DFT results

- TmCuSn in P6<sub>3</sub>/mmc, No. 194: DFT (r2SCAN) wavelength of the dip in R(λ) 440 nm, reflectivity at the bottom of the spectral dip 34 %
- BaSrCu<sub>2</sub> in P-6m2, No. 187: r2SCAN+rVV10 wavelength of the dip in R(λ) 440 nm, reflectivity at the bottom of the spectral dip 41 %
- Ba6Au5 in Immm: DFT (r2SCAN) wavelength of the dip in R(λ) 390 nm, reflectivity at the bottom of the spectral dip 14 %
- dititanium carbide in Pnma, No. 62: DFT (r2SCAN) wavelength of the dip in R(λ) 530 nm, reflectivity at the bottom of the spectral dip 39 %
- La<sub>2</sub>YPd<sub>2</sub>AgIn<sub>3</sub> in Amm2, No. 38: DFT (r2SCAN) wavelength of the dip in R(λ) 400 nm, reflectivity at the bottom of the spectral dip 47 %
- ScMg3 in P63/mmc: DFT (r2SCAN) wavelength of the dip in R(λ) 430 nm, reflectivity at the bottom of the spectral dip 51 %
- Pt4Sn5 in P63/mmc: DFT (r2SCAN) wavelength of the dip in R(λ) 620 nm, reflectivity at the bottom of the spectral dip 52 %
- Ti<sub>2</sub>MoFe<sub>5</sub>B<sub>2</sub> in P4/mbm, No. 127: DFT (r2SCAN) wavelength of the dip in R(λ) 390 nm, reflectivity at the bottom of the spectral dip 58 %